Simulation summary

Q: What does r²SCAN give for hexagonal Y$_{3}$Rh$_{9}$Sn$_{3}$P$_{2}$ [#189]?
A: The Im ε$_{inter}$ at ħω = 0.5 eV is 50, the Im ε$_{inter}$ at ħω = 0.75 eV is 31, the Im ε$_{inter}$ at ħω = 1 eV is 29, the Im ε$_{inter}$ at ħω = 1.25 eV is 27, the Im ε$_{inter}$ at ħω = 1.5 eV is 21 and the Im ε$_{inter}$ at ħω = 2 eV is 18.

Q: What does r²SCAN give for tetragonal AgGa$_{5}$ [#123]?
A: The Im ε$_{inter}$ at ħω = 3 eV is 5.8 and the Im ε$_{inter}$ at ħω = 5 eV is 1.6.

Q: What does r²SCAN give for MgNiPdZn [F-43m]?
A: The Im ε$_{inter}$ at ħω = 3 eV is 7.7 and the Im ε$_{inter}$ at ħω = 5 eV is 5.1.

Q: What does r²SCAN give for La3InGa2 [P4/mmm]?
A: The Im ε$_{inter}$ at ħω = 3 eV is 10 and the Im ε$_{inter}$ at ħω = 5 eV is 6.7.

Q: What does r²SCAN give for tetragonal MgPd$_{6}$Sn [#123]?
A: The Im ε$_{inter}$ at ħω = 3 eV is 12 and the Im ε$_{inter}$ at ħω = 5 eV is 5.5.

Task: estimate the r²SCAN result for tetragonal Ga$_{3}$Bi [#99].
Answer: Im ε$_{inter}$ at ħω = 3 eV 15 and Im ε$_{inter}$ at ħω = 5 eV 3.1

Task: estimate the r²SCAN result for monoclinic Pt$_{5}$Ge$_{2}$ [#15].
Answer: Im ε$_{inter}$ at ħω = 0.5 eV 97, Im ε$_{inter}$ at ħω = 0.75 eV 68, Im ε$_{inter}$ at ħω = 1 eV 44, Im ε$_{inter}$ at ħω = 1.25 eV 34, Im ε$_{inter}$ at ħω = 1.5 eV 29 and Im ε$_{inter}$ at ħω = 2 eV 23

Task: estimate the r²SCAN result for La2Pd4ZnAl3 [P-4m2].
Answer: Im ε$_{inter}$ at ħω = 3 eV 6.1 and Im ε$_{inter}$ at ħω = 5 eV 5.7

Task: estimate the r²SCAN result for tetragonal YHfAu$_{4}$ [#123].
Answer: Im ε$_{inter}$ at ħω = 3 eV 14 and Im ε$_{inter}$ at ħω = 5 eV 11

Task: estimate the r²SCAN result for cubic Ru$_{2}$GaSn [#225].
Answer: Im ε$_{inter}$ at ħω = 3 eV 9.9 and Im ε$_{inter}$ at ħω = 5 eV 6.0

Q: What does r²SCAN give for hexagonal ErRhIn [#189]?
A: The Im ε$_{inter}$ at ħω = 0.5 eV is 101, the Im ε$_{inter}$ at ħω = 0.75 eV is 70, the Im ε$_{inter}$ at ħω = 1 eV is 36, the Im ε$_{inter}$ at ħω = 1.25 eV is 28, the Im ε$_{inter}$ at ħω = 1.5 eV is 18 and the Im ε$_{inter}$ at ħω = 2 eV is 13.

Q: What does r²SCAN give for ZrNiAuIn [F-43m]?
A: The Im ε$_{inter}$ at ħω = 0.5 eV is 24, the Im ε$_{inter}$ at ħω = 0.75 eV is 32, the Im ε$_{inter}$ at ħω = 1 eV is 26, the Im ε$_{inter}$ at ħω = 1.25 eV is 20, the Im ε$_{inter}$ at ħω = 1.5 eV is 17 and the Im ε$_{inter}$ at ħω = 2 eV is 13.

Task: estimate the r²SCAN result for orthorhombic Sc$_{3}$Pt$_{3}$Zn [#63].
Answer: Im ε$_{inter}$ at ħω = 0.5 eV 54, Im ε$_{inter}$ at ħω = 0.75 eV 47, Im ε$_{inter}$ at ħω = 1 eV 43, Im ε$_{inter}$ at ħω = 1.25 eV 33, Im ε$_{inter}$ at ħω = 1.5 eV 24 and Im ε$_{inter}$ at ħω = 2 eV 14

Q: What does r²SCAN give for cubic VOs [#221]?
A: The Im ε$_{inter}$ at ħω = 3 eV is 31 and the Im ε$_{inter}$ at ħω = 5 eV is 12.

Q: What does r²SCAN give for cubic HfPdAgIn [#216]?
A: The Im ε$_{inter}$ at ħω = 0.5 eV is 19, the Im ε$_{inter}$ at ħω = 0.75 eV is 19, the Im ε$_{inter}$ at ħω = 1 eV is 23, the Im ε$_{inter}$ at ħω = 1.25 eV is 30, the Im ε$_{inter}$ at ħω = 1.5 eV is 25 and the Im ε$_{inter}$ at ħω = 2 eV is 12.

Q: What does r²SCAN give for hexagonal BaRh$_{4}$B [#191]?
A: The Im ε$_{inter}$ at ħω = 0.5 eV is 69, the Im ε$_{inter}$ at ħω = 0.75 eV is 54, the Im ε$_{inter}$ at ħω = 1 eV is 43, the Im ε$_{inter}$ at ħω = 1.25 eV is 35, the Im ε$_{inter}$ at ħω = 1.5 eV is 31 and the Im ε$_{inter}$ at ħω = 2 eV is 24.

Q: What does r²SCAN give for Ni8Si2B [C2/m]?
A: The Im ε$_{inter}$ at ħω = 3 eV is 12 and the Im ε$_{inter}$ at ħω = 5 eV is 8.3.

Q: What does r²SCAN give for orthorhombic Ta$_{3}$WMn$_{4}$ [#47]?
A: The Im ε$_{inter}$ at ħω = 0.5 eV is 15, the Im ε$_{inter}$ at ħω = 0.75 eV is 12, the Im ε$_{inter}$ at ħω = 1 eV is 17, the Im ε$_{inter}$ at ħω = 1.25 eV is 22, the Im ε$_{inter}$ at ħω = 1.5 eV is 30 and the Im ε$_{inter}$ at ħω = 2 eV is 36.

Q: What does r²SCAN give for Pt4B [I41/amd]?
A: The Im ε$_{inter}$ at ħω = 3 eV is 11 and the Im ε$_{inter}$ at ħω = 5 eV is 7.9.

Q: What does r²SCAN give for Pt6VNb [P4/mmm, no. 123]?
A: The Im ε$_{inter}$ at ħω = 0.5 eV is 46, the Im ε$_{inter}$ at ħω = 0.75 eV is 47, the Im ε$_{inter}$ at ħω = 1 eV is 45, the Im ε$_{inter}$ at ħω = 1.25 eV is 40, the Im ε$_{inter}$ at ħω = 1.5 eV is 30 and the Im ε$_{inter}$ at ħω = 2 eV is 38.

Task: estimate the r²SCAN result for Ca2Ru12P7 [P-6].
Answer: Im ε$_{inter}$ at ħω = 0.5 eV 67, Im ε$_{inter}$ at ħω = 0.75 eV 46, Im ε$_{inter}$ at ħω = 1 eV 30, Im ε$_{inter}$ at ħω = 1.25 eV 30, Im ε$_{inter}$ at ħω = 1.5 eV 30 and Im ε$_{inter}$ at ħω = 2 eV 24

Task: estimate the r²SCAN result for monoclinic RhPd$_{3}$B$_{2}$ [#12].
Answer: Im ε$_{inter}$ at ħω = 0.5 eV 36, Im ε$_{inter}$ at ħω = 0.75 eV 27, Im ε$_{inter}$ at ħω = 1 eV 28, Im ε$_{inter}$ at ħω = 1.25 eV 36, Im ε$_{inter}$ at ħω = 1.5 eV 21 and Im ε$_{inter}$ at ħω = 2 eV 17

Task: estimate the r²SCAN result for tetragonal ThRu$_{2}$Ge$_{2}$ [#139].
Answer: Im ε$_{inter}$ at ħω = 0.5 eV 23, Im ε$_{inter}$ at ħω = 0.75 eV 16, Im ε$_{inter}$ at ħω = 1 eV 12, Im ε$_{inter}$ at ħω = 1.25 eV 12, Im ε$_{inter}$ at ħω = 1.5 eV 13 and Im ε$_{inter}$ at ħω = 2 eV 18

Task: estimate the r²SCAN result for tetragonal Th$_{2}$Hg [#140].
Answer: Im ε$_{inter}$ at ħω = 0.5 eV 107, Im ε$_{inter}$ at ħω = 0.75 eV 88, Im ε$_{inter}$ at ħω = 1 eV 65, Im ε$_{inter}$ at ħω = 1.25 eV 46, Im ε$_{inter}$ at ħω = 1.5 eV 37 and Im ε$_{inter}$ at ħω = 2 eV 24

Task: estimate the r²SCAN result for trigonal Hf$_{2}$Ti$_{3}$N$_{4}$ [#164].
Answer: Im ε$_{inter}$ at ħω = 3 eV 8.6 and Im ε$_{inter}$ at ħω = 5 eV 5.1

Q: What does r²SCAN give for monoclinic Sr$_{2}$MgAu$_{2}$ [#12]?
A: The Im ε$_{inter}$ at ħω = 3 eV is 3.0 and the Im ε$_{inter}$ at ħω = 5 eV is 3.9.

Q: What does r²SCAN give for monoclinic LuNi$_{2}$B$_{2}$ [#15]?
A: The Im ε$_{inter}$ at ħω = 3 eV is 11 and the Im ε$_{inter}$ at ħω = 5 eV is 6.2.

Q: What does r2SCAN+rVV10 give for tetragonal Sc$_{5}$SbTe$_{4}$ [#87]?
A: The Im ε$_{inter}$ at ħω = 0.5 eV is 9.5, the Im ε$_{inter}$ at ħω = 0.75 eV is 5.5, the Im ε$_{inter}$ at ħω = 1 eV is 4.3, the Im ε$_{inter}$ at ħω = 1.25 eV is 4.4, the Im ε$_{inter}$ at ħω = 1.5 eV is 3.6 and the Im ε$_{inter}$ at ħω = 2 eV is 4.8.

Task: estimate the r²SCAN result for tetragonal Sc$_{3}$MgZr$_{2}$ [#123].
Answer: Im ε$_{inter}$ at ħω = 0.5 eV 87, Im ε$_{inter}$ at ħω = 0.75 eV 55, Im ε$_{inter}$ at ħω = 1 eV 42, Im ε$_{inter}$ at ħω = 1.25 eV 28, Im ε$_{inter}$ at ħω = 1.5 eV 21 and Im ε$_{inter}$ at ħω = 2 eV 18

Task: estimate the r²SCAN result for Y6Au5Ga [Immm].
Answer: Im ε$_{inter}$ at ħω = 3 eV 8.8 and Im ε$_{inter}$ at ħω = 5 eV 5.9

Q: What does r²SCAN give for hexagonal Y$_{2}$CuAl$_{3}$ [#194]?
A: The Im ε$_{inter}$ at ħω = 0.5 eV is 72, the Im ε$_{inter}$ at ħω = 0.75 eV is 57, the Im ε$_{inter}$ at ħω = 1 eV is 29, the Im ε$_{inter}$ at ħω = 1.25 eV is 17, the Im ε$_{inter}$ at ħω = 1.5 eV is 20 and the Im ε$_{inter}$ at ħω = 2 eV is 19.

Q: What does r²SCAN give for TiPtZn2 [P21/m]?
A: The Im ε$_{inter}$ at ħω = 3 eV is 13 and the Im ε$_{inter}$ at ħω = 5 eV is 12.